Computed values

Formula; Symmetry; Case; Theory; Remark; Result
B2 ScCu; #221; -; r²SCAN; -; states at the Fermi level 0.62 per eV per atom
SC16 GaAs; -; +2.4% (001) biaxial strain; PBEsol+D3; -; "energy relative to the unstrained cell 10.08 meV/atom; mean in-plane stress, positive in tension 3.072 GPa"
Sc₂IrAgC; #123; -; r²SCAN; -; "states at the Fermi level per eV per atom of its element (Sc 3d) 0.28; states at the Fermi level per eV per atom of its element (Ir 5d) 0.16; states at the Fermi level per eV per atom of its element (Ag 4d) 0.026; states at the Fermi level per eV per atom of its element (C 2p) 0.043"
Rb₅CuO₂Te; #123; T/K = 300; r²SCAN+rVV10; -; "cubic forces at classical thermal displacements percent of harmonic 27; four phonon percent of heat carrying phonons scattering 18; tunnelling percent of conductivity 11"
CdAl₄Sb₄S; #160; antisite sulfur on the antimony sublattice (S(Sb)), 3a (0, 0, 0.95), allowed μ_i giving the lowest defect ΔH_f; r²SCAN+rVV10 with HSE06 band edges; further charges may be stable; formation energy with Fermi level in mid gap 1.01 eV
Pd4NiPt; P1; -; EV93; -; net moment 0.44 μB per atom
CuBSeS; #9; negative charge carriers (e⁻); HSE06+SOC; -; "highest power factor over relaxation time (300 K) 7.9 ×10¹⁰ W/(m K² s); highest power factor over relaxation time (600 K) 25 ×10¹⁰ W/(m K² s); highest power factor over relaxation time (900 K) 45 ×10¹⁰ W/(m K² s)"
Cs₂AuO₂; #139; -; r²SCAN+rVV10; -; net moment 0.00 μB per atom